Calculated properties

AuIn (space group R$\bar{3}$m) by DFT (PBEsol) -> volume of the unit cell (hexagonal axes) 128.7 Å³, number of formula units Z 3